HSE06 hybrid DFT run on Cr5Se8 (C2/m, no. 12) finished: calculated band gap = 0.00 eV
r2SCAN meta-GGA run on Ca2Rh3P2 (C2/m, no. 12) finished: width of hyperbolic range = 0.00 eV, mean interband ε2 from 800 to 2500 nm = 33
r²SCAN with HSE06 band edges run on monoclinic Sr2ScSbO6, Co_Sc (remark: further charges may be stable) finished: transition level below conduction band (+4/+2) = 5.64 eV, transition level below conduction band (+2/+1) = 5.14 eV, transition level above valence band (+1/0) = 1.05 eV, transition level below conduction band (+1/0) = 4.66 eV
HSE06+SOC run on Mg2C3 (Pnnm, no. 58), CB electrons finished: Seebeck coefficient at 900 K (doping 1e+18 per cm³) = -627 μV/K, Seebeck coefficient at 900 K (doping 1e+19 per cm³) = -429 μV/K, Seebeck coefficient at 900 K (doping 1e+20 per cm³) = -236 μV/K, Seebeck coefficient at 900 K (doping 1e+21 per cm³) = -84 μV/K
r²SCAN+rVV10 run on KLiPaTe3 (Cmcm, no. 63) finished: volume = 33.2 Å³/atom
r2SCAN meta-GGA run on Sc2NbCo5Si2 (P4/mbm, no. 127) finished: magnetisation = 0.29 T, spin polarisation at Fermi level = 77 %
r²SCAN+SOC run on ZnInAsTe (R3m, no. 160), CB electrons (remark: The undoped crystal's own electrons and holes change the coefficient by 10 μV/K or more up to 10¹⁸ per cm³ at 900 K, and the second set's often at heavier doping and lower temperature too. Those values hang on the gap, and on giving electrons and holes the same relaxation time. r2SCAN usually makes a gap too narrow. HSE06 gives these bands a gap of 0.81 eV) finished: Seebeck coefficient at 300 K (doping 1e+18 per cm³) = -143 μV/K, Seebeck coefficient at 300 K (doping 1e+19 per cm³) = -46 μV/K
r²SCAN+U+rVV10 shifted to the HSE06 gap run on InCrCl6 (C2, no. 5) finished: refractive index at 589 nm (perpendicular to the ab plane) = 1.90, refractive index at 589 nm (at 14° from a) = 1.95, refractive index at 589 nm (at 14° from b) = 1.95
HSE06 hybrid DFT run on Sb3O4F (Cc, no. 9) finished: calculated least direct gap = 3.81 eV, calculated band gap with spin-orbit coupling = 3.62 eV, calculated least direct gap with spin-orbit coupling = 3.77 eV
r²SCAN+rVV10 with HSE06 band edges run on VP(10-10)/BAs(110) interface (remark: this method failed a lab check: a barrier's change between two metals on one substrate) finished: electron barrier = 1.50 eV, hole barrier = 0.254 eV
r²SCAN+U run on TiNb3O2Cl7 (C2/c, no. 15) finished: electron density of states mass = 3.1 m_e, effective density of conduction states at 300 K = 1.4e+20 per cm³, distance to the next conduction band of its spin = 0.00 eV, distance to the conduction bottom of the other spin = 0.12 eV, hole mass = 4.1 m_e, hole density of states mass = 2.8 m_e
r2SCAN meta-GGA run on TiGeO4 (P2_1/c, no. 14) finished: electron Frohlich coupling = 2.93, electron polaron binding = 230 meV, electron polaron mass = 2.7 m_e, hole Frohlich coupling = 3.09, hole polaron binding = 243 meV, hole polaron mass = 3.3 m_e
r2SCAN meta-GGA run on Dion–Jacobson layered perovskite KCa2Nb3O10 (P2_1/m, no. 11) finished: nearest neighbours (Nb–O) = 1.76 Å, nearest neighbours (Ca–O) = 2.30 Å, nearest neighbours (K–O) = 2.73 Å
r2SCAN meta-GGA run on CaPdGa2Al (Imm2, no. 44) finished: elastic constant (C44) = 36.1 GPa, elastic constant (C55) = 34.0 GPa, elastic constant (C66) = 32.3 GPa
r²SCAN shifted to the HSE06 gap run on rhombohedral PbNb2O6 (R3m, no. 160) finished: onset of direct absorption at 1 per μm = 4.38 eV, calculated onset above band gap = 0.36 eV, onset of direct absorption at 10 per μm = 4.80 eV, direct absorption at 589 nm = 0.00 per μm, efficiency of an ideal solar cell 0.5 μm thick by direct absorption = 0.0 %
r2SCAN meta-GGA run on MnIr3 (Pm-3m) finished: shear modulus = 163 GPa, Young's modulus = 411 GPa, Poisson ratio = 0.26, density = 18.8 g/cm³, hydrostatic bulk modulus = 287 GPa, universal anisotropy index = 0.44
r2SCAN meta-GGA run on TiMo (I4/mmm, no. 139), in the unit cell of TiNb finished: mean distance to the nearest neighbour = 2.791 Å, mean distance from the Mo site to its 8 nearest neighbours = 2.806 Å
HSE06 hybrid DFT run on wurtzite AlN (P63mc), Si on Al's site next to a vacancy of N finished: binding energy (positive if they attract) (Fermi level at mid-gap) = -0.92 eV, binding energy (positive if they attract) (between neutral defects) = 2.05 eV
r²SCAN+rVV10 run on Pr2(C2O4)3·6H2O (P-1, no. 2) finished: formation energy = -1.53 eV/atom
r²SCAN+U run on Ba7La16Cu4Pt4SnO40 (P1, no. 1) finished: formation energy = -2.91 eV/atom
SevenNet-l3i5 (machine-learned potential) run on CaScAl4 (Pmma, no. 51) finished: bulk modulus = 65 GPa
HSE06 hybrid DFT run on monoclinic HfO2 (P21/c), Y on Hf's site next to Y on Hf's site finished: transition level above valence band (0/-1) = 0.67 eV, transition level below conduction band (0/-1) = 5.02 eV, transition level above valence band (-1/-2) = 0.79 eV, transition level below conduction band (-1/-2) = 4.89 eV
r²SCAN+rVV10 run on CsH2Te (Cmcm) finished: field gradient Vzz (Cs) = 6.01 ×10²¹ V/m², field gradient's asymmetry (Cs) = 0.72, quadrupole coupling size (Cs) = 0.498 MHz, highest NQR line (Cs) = 0.101 MHz, field gradient Vzz (H) = 3.18 ×10²¹ V/m², field gradient's asymmetry (H) = 0.04
r²SCAN with HSE06 band edges run on InNbO4 (indium niobium oxide) (No. 12), Dy-on-In substitution, optimal growth conditions for forming the defect (remark: further charges may be stable) finished: formation energy with Fermi level at valence band top (charge 0) = 0.96 eV
HISS run on ordered CsAgSe0.5Te0.5 (P-6m2, no. 187), in the unit cell of Rb2Ag2SeTe finished: calculated band gap = 1.46 eV
r2SCAN meta-GGA run on Sr3PtN2S2 (P-4m2, no. 115) finished: largest atomic moment = 0.47 μB, magnetisation = 0.00 T, size of the spin polarisation at Fermi level = 0.00 %, lead of parallel spins over the best other order = -35 meV per magnetic atom
r2SCAN meta-GGA run on Ca3MgAu2 (Immm, no. 71) finished: electrons per atom (filled shells, Au 5d) = 9.9, band centre from the Fermi level (filled shells, Au 5d) = -4.74 eV
r²SCAN+U run on BaAc3Fe4O12 (Amm2, no. 38) finished: largest spin moment within a sphere = 3.82 μB, best other order less best altermagnet = -13 meV per magnetic atom
BEEF-vdW run on AlP (P42/mnm), +1.5% biaxial strain in the (100) plane, other dimensions held finished: energy relative to the unstrained cell = 5.432 meV/atom, mean in-plane stress, positive in tension = 2.647 GPa
r2SCAN meta-GGA run on Mg5Ag4Zn2 (P-1) finished: plasma frequency = 6.95 eV, rms Fermi velocity = 11.3 ×10⁵ m/s, resistivity times mean free path = 12.2 ×10⁻¹⁶ Ω m², lowest plasma frequency = 6.35 eV, highest plasma frequency = 7.24 eV, resistivity times mean free path along best axis = 11.0 ×10⁻¹⁶ Ω m²
HSE06 hybrid DFT run on LiZn2GaSe4 (I-42m, no. 121) finished: calculated least direct gap = 2.75 eV
r2SCAN meta-GGA run on WMoB4 (Pmmn), (101) surface finished: surface energy = 3.07 J/m2